compound & symmetry & theory & result \\
\hline
zirconium oxide & C2/m & r2SCAN & cell volume V (Z = 6) 268.2 Å³ \\
Ba4In & I4/m & PBEsol & unit cell volume 492.2 Å³; number of formula units Z 2 \\
VNbO4 & Cmmm & r2SCAN & unit cell volume (12 atoms) 132.5 Å³ \\
caesium metavanadate & Pbcm & r2SCAN & volume of the conventional unit cell 388.0 Å³; number of atoms in the cell 20 \\
Hg4SSeTe2 & P-4m2 & Stillinger-Weber (force field) & volume of the conventional unit cell 239.7 Å³; number of formula units Z 1; volume per atom 29.96 Å³ \\
PbBaS4 & I4 & r²SCANh & unit cell volume (Z = 2) 312.0 Å³; volume per atom 26.00 Å³ \\
SnSi3CGe3 & Cm & PBE & unit cell volume 322.6 Å³; number of atoms in the cell 16 \\
Ga7Pd4Mg3 & C2/m & r2SCAN & unit-cell volume 478.8 Å³; number of formula units Z 2 \\
Ba2Mg2Te3Se & Pm & SevenNet-l3i5 (machine-learned potential) & unit-cell volume 263.8 Å³; number of formula units Z 1 \\
Cr4O3F9 & P1 & r²SCAN+U & cell volume V 181.0 Å³; number of atoms in the cell 16; volume per atom 11.31 Å³ \\
C15 Pt2Ca & - & PBEsol & cell volume (24 atoms) 439.7 Å³; volume per atom 18.32 Å³ \\
ZnSrAsH & R-3m & MACE-MPA-0 (machine-learned potential) & conventional cell volume (hexagonal axes) 486.7 Å³; number of formula units Z 6 \\